Simulation summary

C_Si at the C49-TiSi2(131)/Si(111) interface, 1.3 × 10¹⁴ atoms per square centimeter | r2SCAN (remark: another sort of site lies lower; an idealized interface; this method failed its lab check) | relative energy when substituting for Si in the bulk-like region of Si (main interface site = 0) 0.51 eV | energy change on moving the solute from the main interface site to a substitutional site in the 6th Si atomic layer 0.44 eV | energy for Si-site substitution in the third atomic layer of Si with respect to the main interfacial site 0.19 eV | ΔE (substituting for Si in Si atomic layer 2, relative to the main interface site) 0.00 eV | energy of the substitutional solute in the first atomic layer on the Si side, relative to the primary interface site 0.08 eV | ΔE (interface interstitial minus main interface site) -0.38 eV
interstitial F at the type-A NiSi2(111)/Si(111) interface, 1.95 × 10¹⁴ atoms per square centimeter | r2SCAN (remark: another sort of site lies lower; a nearly equal site gives another shift; a lone dopant may differ; an idealized interface; this method failed its lab check) | energy difference, interstitial in the Si interior minus principal interface site 0.42 eV | site energy w.r.t. the main interface site (substituting for Si, 1st NiSi2 atomic layer) 0.00 eV | ΔE (interface interstitial minus main interface site) 0.00 eV | energy at the Si site in bulk NiSi2 relative to the main interface site 0.85 eV | energy of an interstitial in NiSi2 away from the interface, relative to the main interface site 1.73 eV
InAs on GaSb(001) with Cu incorporated interstitially at the interface, 1.33 × 10¹⁴ atoms per square centimeter | r2SCAN | energy of an interstitial in GaSb away from the interface, relative to the main interface site 0.12 eV | ΔE (interface interstitial minus main interface site) 0.00 eV | energy of an interstitial in InAs away from the interface, relative to the main interface site -0.01 eV
Be_Ge or Be_Si at the Ge/Si(111) interface, 1.95 × 10¹⁴ atoms per square centimeter | r2SCAN | ΔE (substituting for Ge in Ge atomic layer 2, relative to the main interface site) 0.00 eV | relative energy when substituting for Ge in the bulk-like region of Ge (main interface site = 0) -0.19 eV
H interstitial at the graded Si(111)/SiO2 interface, 1.95 × 10¹⁴ atoms per square centimeter | HSE06 (remark: another sort of site lies lower; energies inside the oxide are probably several eV too high; an idealized interface; this method failed its lab check) | energy difference, interstitial in the Si interior minus principal interface site 0.16 eV | ΔE (interface interstitial minus main interface site) 0.00 eV | relative defect energy of X_O in the interface, referred to the main interface site -0.84 eV | energy of an interstitial in SiO2 away from the interface, relative to the main interface site 0.64 eV
P_Si at the SiO2/Si(001) interface, interface model with a dimer, 1.69 × 10¹⁴ atoms per square centimeter | r2SCAN (remark: energies inside the oxide are probably several eV too high; an idealized interface; this method failed its lab check) | energy at the O site in bulk SiO2 relative to the main interface site 1.59 eV
N_(Ge,Si) at the C49-TiSi2(010)/Si0.5Ge0.5(001) interface, 1.62 × 10¹⁴ atoms per square centimeter | HSE06 (remark: another sort of site lies lower; an idealized interface; the same calculation in r2SCAN failed its lab check) | energy at the Ge site in bulk Si0.5Ge0.5 relative to the main interface site 2.44 eV | relative energy (substituting for Si in atomic layer 3 of Si0.5Ge0.5, vs. main interface site) 0.88 eV | ΔE (interface interstitial minus main interface site) -0.72 eV | ΔE (Si-substitutional, 1st atomic layer of C49-TiSi2, vs. main interface site) 0.00 eV | substitutional impurity energy on the Si site in bulk C49-TiSi2, relative to the main interface site 2.35 eV
Cd substituting for Al, Ga or In at the In0.5Al0.5P/In0.5Ga0.5P(001) interface, 1.55 × 10¹⁴ atoms per square centimeter | r2SCAN | site energy w.r.t. the main interface site (substituting for Al, 1st In0.5Al0.5P atomic layer) 0.06 eV | energy at the In site in bulk In0.5Al0.5P relative to the main interface site 0.23 eV | energy at the Al site in bulk In0.5Al0.5P relative to the main interface site 0.11 eV